Calculated properties

HSE06+D3 run on zinc-blende BeS finished: calculated least direct gap = 6.85 eV, density = 2.47 g/cm³, energy above competing phases = -1215 meV/atom; vs lab value: density = 2.36 g/cm³ (cubic, 298 K)
HSE06 run on CsCuBe2F8 in R-3 finished: calculated band gap = 3.24 eV
PBEsol run on Au5 La1 in P6/mmm, zinc-on-gold substitution (6-fold site), 3.33% Zn substitution finished: density of states within about 0.4 eV of the Fermi level = 0.556 states/eV per atom
r2SCAN run on PdCuGa in C2/m finished: resistivity times mean free path along worst axis = 13.6 ×10⁻¹⁶ Ω m²
r2SCAN run on Na2 O7 Se2 in P-1 finished: mean phonon frequency (Na) = 172 cm-1, mean phonon frequency (Se) = 321 cm-1, mean phonon frequency (O) = 440 cm-1
r2SCAN run on C4 Ni1 Sc3 in Immm, titanium-on-scandium substitution (8-fold site), substitution level 1/12 finished: lattice constant a = 3.413 Å, lattice constant b = 4.361 Å, lattice constant c = 11.79 Å, mean distance from the doped site to its 8 nearest neighbours = 2.314 Å, change in volume per atom = -1.216 %
HSE06 run on Cd2 Mg1 S6 Zn3 in P3m1, (11-20) biaxial strain, ε = +2% finished: calculated smallest direct gap = 2.379 eV, hole mass (harmonic mean over directions) = 0.620 m_e, energy relative to the unstrained cell = 5.998 meV/atom, mean in-plane stress, positive in tension = 2.252 GPa
r2SCAN run on Cu1 O7 P2 Pb1 in P21/c, at a temperature of 300 K finished: cubic forces at classical thermal displacements percent of harmonic = 14, four phonon percent of heat carrying phonons scattering = 11, tunnelling percent of conductivity = 32